First-principles data

HfVOs4 [No. 194]; GGA-PBE; unit cell volume 387.1 Å³; number of atoms in the cell 24
MgSnSi2O6 [No. 146]; HSE06+D3; unit cell volume (hexagonal axes) 393.6 Å³; number of atoms in the cell 30
scheelite strontium tungsten oxide [No. 88]; PET-OMAD-S (machine-learned potential); unit cell volume (24 atoms) 346.1 Å³
Gd3CoSn [Pm-3m]; mBEEF; unit cell volume 132.9 Å³; number of atoms in the cell 5; volume per atom 26.57 Å³
Sr3GeN3 [No. 148]; r²SCAN; unit cell volume (hexagonal axes, 42 atoms) 794.8 Å³
tetragonal zirconium oxide; revPBE+D3; unit cell volume 67.68 Å³; number of formula units Z 2; volume per atom 11.28 Å³
NbMnFe [Imma]; GGA-PBEsol; unit-cell volume 149.7 Å³; number of formula units Z 4
hexagonal close-packed lutecium; PET-OMat-S (machine-learned potential); cell volume V (2 atoms) 59.02 Å³
phosphorus(III) bromide [No. 148]; r2SCAN+D4; unit cell volume (hexagonal axes) 813.8 Å³; number of atoms in the cell 24
LaYAl2O6 [No. 121]; MACE-MPA-0 (machine-learned potential); unit-cell volume (20 atoms) 215.9 Å³
Nb2TaAu2 [No. 139]; r²SCAN; unit-cell volume 176.6 Å³; number of atoms in the cell 10
Ca2Cu [No. 62]; rev-vdW-DF2; unit cell volume (Z = 4) 353.0 Å³